{"compound": "K2ReN3", "space_group": "#63", "method": "r2SCAN+rVV10", "ρ_calc [g/cc]": 5.17, "signed distance to the hull of all other phases (positive above) [meV atom⁻¹]": 122, "cohesive energy per atom [eV atom⁻¹]": 4.42}
{"compound": "BiSCl", "space_group": "#62", "method": "r²SCAN", "ρ_calc [g/cc]": 5.46, "signed distance to the hull of all other phases (positive above) [meV atom⁻¹]": -34, "cohesive energy per atom [eV atom⁻¹]": 2.94, "observed": "density = 6.04 g/cm³ (298 K, X-ray)"}
{"compound": "TmRu3Si2", "space_group": "P6/mmm", "method": "r²SCAN", "ρ_calc [g/cc]": 9.28, "signed distance to the hull of all other phases (positive above) [meV atom⁻¹]": 117, "total density of states (TDOS) at E_F [per eV per atom]": 0.63}
{"compound": "Rb2GaB5O10·4H2O", "space_group": "#20", "method": "r²SCAN", "ρ_calc [g/cc]": 2.53, "signed distance to the hull of all other phases (positive above) [meV atom⁻¹]": 13, "cohesive energy per atom [eV atom⁻¹]": 5.05}
{"compound": "NaTaN2", "space_group": "#166", "method": "r²SCAN", "ρ_calc [g/cc]": 8.03}
{"compound": "MgIr2Sn2", "space_group": "P-3m1", "method": "r²SCAN", "ρ_calc [g/cc]": 11.42, "cohesive energy per atom [eV atom⁻¹]": 4.84, "total density of states (TDOS) at E_F [per eV per atom]": 0.37}
{"compound": "Li3S2", "space_group": "#14", "method": "r²SCAN", "ρ_calc [g/cc]": 1.68, "signed distance to the hull of all other phases (positive above) [meV atom⁻¹]": 91, "cohesive energy per atom [eV atom⁻¹]": 3.40}
{"compound": "UPt2", "space_group": "Cmcm", "method": "r²SCAN", "ρ_calc [g/cc]": 17.68, "signed distance to the hull of all other phases (positive above) [meV atom⁻¹]": 47, "cohesive energy per atom [eV atom⁻¹]": 6.52, "total density of states (TDOS) at E_F [per eV per atom]": 0.68}